Q: What does Stillinger-Weber (force field) give for tetragonal Cd2SeS (space group No. 115)?
A: The unit cell volume is 104.9 Å³, the number of formula units Z is 1 and the volume per atom is 26.23 Å³.

Task: estimate the r2SCAN+rVV10 result for LiCa2C3H (space group P4/mbm).
Answer: unit cell volume (Z = 2) 171.5 Å³

Q: What does r2SCAN+U give for spinel zinc ferrite (space group No. 227)?
A: The unit cell volume (56 atoms) is 603.1 Å³ and the volume per atom is 10.77 Å³.

Q: What does MACE-MPA-0 (machine-learned potential) give for delta-AuSn?
A: The unit cell volume is 95.39 Å³, the number of formula units Z is 2 and the volume per atom is 23.85 Å³.

Q: What does r2SCAN meta-GGA give for trigonal BaMg2S3 (space group No. 164)?
A: The unit cell volume (Z = 1) is 132.0 Å³.

Q: What does DFT (PBEsol) give for orthorhombic RbAlS2 (space group No. 40)?
A: The unit cell volume (Z = 4) is 495.9 Å³.

Q: What does r2SCAN meta-GGA give for cubic KNaPb2O3 (space group No. 198)?
A: The unit cell volume is 545.4 Å³ and the number of atoms in the cell is 28.

Task: estimate the DFT (PBE) result for R8 germanium.
Answer: unit cell volume (hexagonal axes, 24 atoms) 518.1 Å³

Q: What does DFT (PBEsol) give for monoclinic Ge2Mg2Se2STe (space group No. 8)?
A: The unit cell volume is 345.0 Å³ and the number of formula units Z is 2.

Q: What does r2SCAN+D3(BJ) give for rhombohedral NiPt2Se6 (space group No. 148)?
A: The unit cell volume (hexagonal axes) is 534.3 Å³, the number of atoms in the cell is 27 and the volume per atom is 19.79 Å³.

Task: estimate the r2SCAN meta-GGA result for tetragonal ordered Zr0.5Ti1.5NbSb (space group No. 107).
Answer: unit cell volume 302.5 Å³, number of atoms in the cell 16 and volume per atom 18.91 Å³

Q: What does DFT (PBE) give for monoclinic LiBeSi3N5 (space group No. 4)?
A: The unit cell volume is 184.0 Å³ and the number of formula units Z is 2.